| compound | symmetry | system | method | remark | formation energy E_f [eV] |
|---|---|---|---|---|---|
| hexagonal GeSb4Te7 | P-3m1 | neutral Ge vacancy, Ge-rich | r²SCAN+rVV10 | - | -0.27 |
| TiIrCo6 | P4/mmm | neutral Co-on-Ir antisite, 32-atom cell, from the pure elements | PBEsol | - | 0.05 |
| cubic titanium trialuminide | - | neutral missing Ti atom, Ti-rich | r2SCAN | - | 1.17 |
| Cu10Sb3 | P63/m | neutral Sb vacancy, Sb-rich | r2SCAN | ends as Cu on Sb's site beside a vacancy of Cu | -0.03 |
| rhombohedral yttrium oxyfluoride | R-3m, #166 | neutral missing Y atom, Y-rich | r2SCAN | - | 13.77 |
| Sr2Rh5Zn5 | Pmmm | neutral Zn vacancy (next to 4 Rh and 4 Zn), 24-atom cell, from the pure elements | SOGGA | doubtful: it includes the strain energy of another functional's geometry | 2.04 |
| Ca3Cu2Ni2As4 | P-3m1 | neutral Cu-on-As antisite (4-fold site), 33-atom cell, from the pure elements | PET-OMat-S (machine-learned potential) | - | 2.34 |
| Pd3 Pt12 Ru1 | P4/mmm, #123 | neutral C at an interstitial site, 32-atom cell, from the pure elements | MACE-MPA-0 (machine-learned potential) | - | 1.37 |
| ScZr6N8 | Fm-3m | neutral N interstitial, 30-atom cell, from the pure elements | MACE-MPA-0 (machine-learned potential) | - | 2.59 |
| Pt3 Sc2 Si2 | Pbam, #55 | neutral missing Si atom, Si-rich | r2SCAN | - | 2.74 |
| Mg1 N1 Y3 | Pm-3m, #221 | neutral missing Y atom, 40-atom cell, from the pure elements | vdW-DF3-opt2 | doubtful: it includes the strain energy of another functional's geometry | 2.56 |
| inverse spinel magnesium orthostannate | Imma, #74 | neutral missing Mg atom, site 4c at 0.25 0.25 0.25, Mg-rich | r2SCAN | - | 9.50 |
| S4 Se2 Ta2 V1 | Cm, #8 | neutral missing vanadium atom, V-rich | r²SCAN+rVV10 | - | 5.35 |
| C5 Hf6 | R-3m, #166 | neutral missing C atom (5-fold site), 33-atom cell, C-rich | HSE06 | doubtful: it includes the strain energy of another functional's geometry | 0.30 |